DFT results

SCAN run on Co6NiGe2Si2 in P3m1 finished: density of states N(E) averaged over approximately EF ± 0.4 eV = 0.580 states/eV per atom, degree of spin polarisation around EF = -27.57 %, maximum site-projected spin moment = 1.902 Bohr magnetons
r²SCAN run on Al2GeO4(OH)2 in C2/c finished: hole effective mass along the b axis = 8.9 m₀, hole effective mass at 19° from the a axis = 9.3 m₀, valence-band hole effective mass at an angle of 19° to the reciprocal axis c* = 14 m₀
r²SCAN run on LaBi5O9 in Cm finished: ΔE_hull = 77 meV atom⁻¹, crystal binding energy relative to isolated atoms = 4.36 eV per atom, density ρ = 8.62 g/cc, ΔEf with SOC = -1.494 eV per atom
r2SCAN + SOC run on CdGa2SnAs4 in I-42m, holes (remark: The undoped crystal's own electrons and holes change the coefficient by 10 μV/K or more up to 10¹⁹ per cm³ at 600 K and up to 10¹⁹ at 900 K, and the second set's often at heavier doping and lower temperature too. Those values, of which some even have their sign reversed, hang on the gap, and on giving electrons and holes the same relaxation time. r2SCAN usually makes a gap too narrow. HSE06 gives these bands a gap of 0.57 eV) finished: thermopower at 300 K for a doping level of 1e+18 cm⁻³ = 384 μV K⁻¹, thermopower at 300 K for a doping level of 1e+19 cm⁻³ = 228 μV K⁻¹, thermopower at 300 K for a doping level of 1e+20 cm⁻³ = 104 μV K⁻¹, thermopower at 300 K for a doping level of 1e+21 cm⁻³ = 42 μV K⁻¹
PBE0 run on monoclinic HfO2 in P21/c, Ba–S defect pair (Ba(Hf)–S(O)) (remark: Ba_Hf–S_O(+4) may not be converged; the host may rearrange around Ba_Hf(0)) finished: binding energy of the complex for Ba(Hf)^0 + S(O)^4+ → (Ba(Hf)–S(O))^4+ (positive = bound) = 4.07 eV
r2SCAN+rVV10 run on C11H11ClN5O7Re in P-1 finished: formation energy per atom = -0.22 eV per atom
HSE06 run on alpha-quartz SiO2, C–F defect pair (C(O)–F(O)) (remark: C_O–F_O(+1) has rearranged away from the named sites) finished: binding energy of the complex for C(O)^0 + F(O)^+ → (C(O)–F(O))^+ (positive = bound) = 0.58 eV
r²SCAN run on Hf2Nb2Zn in I4/mmm finished: bulk resistivity at room temperature = 36.0 uOhm cm
r²SCAN run on Ti8C3N2 in C2/m finished: Vzz(N) = 0.58 ×10²¹ V/m², asymmetry parameter η of the N EFG tensor = 0.72, magnitude of CQ(N) = 0.287 MHz, N NQR frequency ν_NQR (highest line) = 0.267 MHz
r²SCAN run on WMnP in P21/m finished: average atomic basin volume of tungsten from Bader analysis = 14.0 Å3, average atomic basin volume of manganese from Bader analysis = 9.6 Å3, average atomic basin volume of phosphorus from Bader analysis = 14.1 Å3
PBEsol run on SrMgAu2Sn in I-4m2 finished: density of states N(E) averaged over approximately EF ± 0.2 eV = 0.535 states/eV per atom, Hill shear modulus = 19.74 GPa, VRH Young's modulus = 53.96 GPa, C11 = 82.84 GPa, C12 = 51.73 GPa, C13 = 61.49 GPa
r2SCAN+rVV10 run on monoclinic ZnSiO3(100) deposited on tetragonal MgF2(101) finished: ideal work of separation (W_sep) = 0.888 J/m2, shortest interatomic distance across the interface = 1.99 Å, dipole-induced potential shift at the interface = -1.53 eV
HSE06+D3 run on ScSbTe3 in Pnma finished: formation energy per atom = -0.76 eV per atom
HSE06 run on RbLiSiAs2 in C2/m finished: calculated Eg^dir = 0.76 eV, calculated band gap with SOC = 0.60 eV
r²SCAN run on Ba3AgBiO6 in R-3c, (11-20)-oriented surface, top layer Ba2O2, then Ba finished: out-of-plane displacement of outer oxygen atoms (positive away from the slab centre) = 0.10 Å, out-of-plane displacement of outer barium atoms (positive away from the slab centre) = -0.19 Å
r2SCAN+rVV10 run on SrIn2PaI8 in P2/m finished: largest on-site spin moment (sphere-integrated) = 1.04 Bohr magnetons